[HSE06 hybrid DFT] cubic Sr₂FeTaO₆ (strontium iron tantalum oxide) (space group Fm-3m, cubic): largest absolute integrated magnetization in any Fe atomic sphere = 4.06 μ_B
[r2SCAN+rVV10] monoclinic C₁₀H₁₂MnN₂O₈S₂ (space group P2₁/c, monoclinic): computed VBM–CBM gap = 2.09 eV
[r2SCAN+rVV10] trigonal Ca(SH)₂ (space group P-3m1, trigonal): computed minimum vertical gap between the valence and conduction bands = 4.23 eV
[r2SCAN meta-GGA] cubic SrAg₄Sn intermetallic (space group F-43m, cubic): energy above the convex hull = 54 meV atom⁻¹, cohesive energy Ec = 2.99 eV atom⁻¹, crystal density = 8.22 g/cm³, ΔEf with SOC = -0.234 eV atom⁻¹
[PBEsol with the coupling to phonons, with spin-orbit coupling] trigonal Pd₃Bi₅Te (palladium bismuth telluride) (space group P3m1, trigonal): electronic heat capacity coefficient γel (SOC included) = 14.08 mJ/(mol K²)
[r2SCAN+U and HSE06] monoclinic Sr₃ZrV₂O₉ (strontium zirconium vanadium oxide) (space group C2, monoclinic) (remark: signs depend on the cell's orientation): piezoelectric constant e14 = -1.60 C m⁻², piezoelectric constant e16 = -0.98 C m⁻², piezoelectric constant e21 = -0.84 C m⁻², piezoelectric constant e22 = -1.61 C m⁻², piezoelectric constant e23 = -0.83 C m⁻², piezoelectric constant e25 = -0.82 C m⁻²
[B1WC] tetragonal CaAgBiO₄ (calcium silver bismuth oxide) (space group I-4, tetragonal) (remark: doubtful: it relaxed to a cell whose proportions differ from the given one's by over 8%): computed VBM–CBM gap = 1.73 eV
[AM05] monoclinic Sn₃PbS₃Se (space group Cm, monoclinic) (remark: doubtful: the cell and its end members may not have kept one structure): mixing energy relative to Pb₄S₃Se and Sn₄S₃Se in the C2/m structure = 2.288 meV atom⁻¹
[r2SCAN+rVV10] triclinic NbSe₂Cl₂ (space group P-1, triclinic): energy above the convex hull = 0.0 meV atom⁻¹, cohesive energy Ec = 4.13 eV atom⁻¹, crystal density = 4.49 g/cm³
[r2SCAN meta-GGA] tetragonal Ba₂AgAu₃Zn₄ intermetallic (space group P-4m2, tetragonal): ΔHf = -0.47 eV atom⁻¹
[r2SCAN+U and HSE06] tetragonal Zn₃CoAl₈O₁₆ (zinc cobalt aluminum oxide) (space group P-4m2, tetragonal): highest thickness-shear piezoelectric coupling K² = 0.0 %, maximum e31,f = 0.01 C m⁻², maximum piezoelectric energy-harvesting figure of merit (FOM) = 0 GPa
[HSE06 + SOC] double perovskite Sr₂ScNbO₆ (space group P2₁/c, monoclinic), negative charge carriers (e⁻): Seebeck coefficient at 900 K and a carrier concentration of 1e+18 cm⁻³ = -769 μV/K, Seebeck coefficient at 900 K and a carrier concentration of 1e+19 cm⁻³ = -571 μV/K, Seebeck coefficient at 900 K and a carrier concentration of 1e+20 cm⁻³ = -374 μV/K, Seebeck coefficient at 900 K and a carrier concentration of 1e+21 cm⁻³ = -183 μV/K
[AM05] Au2AgSn2 (space group P-3m1), on the lattice of Pd2AgSn2: computed VBM–CBM gap = 0.00 eV
[r2SCAN meta-GGA] tetragonal La₂Cu₃Zn₅ intermetallic (space group P-4m2, tetragonal): maximum ρλ over the transport axes = 23.9 ×10⁻¹⁶ Ω m²
[r2SCAN meta-GGA] cubic Ir₂MnGa intermetallic (space group Fm-3m, cubic), V_Ir⁰ defect, iridium-rich environment: formation energy of the unrelaxed defect = 1.06 eV, change in net magnetisation = 0.0 μ_B
[r2SCAN meta-GGA] orthorhombic Ca₂Pd₅Cu₅ intermetallic (space group Pmmm, orthorhombic): total magnetic moment per atom = 0.00 μB per atom